Computed values

Ga₄HgAs₄Se (R3m), N substituting for Se by r2SCAN+rVV10 with HSE06 band edges -> (−/0) defect level above the top of the valence band 0.02 eV, (−/0) defect level below the bottom of the conduction band 0.96 eV
2H-GaP, (112̄0)-plane biaxial strain: -1.5% by r2SCAN -> min. optical phonon freq. at Γ (imag. as negative) 82.93 1/cm, lattice thermal conductivity (κxx + κyy + κzz)/3 at 300 K 125.4 W m⁻¹ K⁻¹, 300 K lattice thermal conductivity (LTC) transverse to the c axis 129.1 W m⁻¹ K⁻¹, lattice thermal conductivity κL along c at 300 K 118.0 W m⁻¹ K⁻¹, directionally averaged lattice thermal conductivity at 300 K without isotope scattering 139.8 W m⁻¹ K⁻¹; vs measured: GaP (F-43m): thermal conductivity = 110 W/(m K) (298 K, undoped); unstrained GaP (F-43m): thermal conductivity = 110 W/(m K) (300 K), thermal conductivity = 1.11 W/(cm K) (275 K)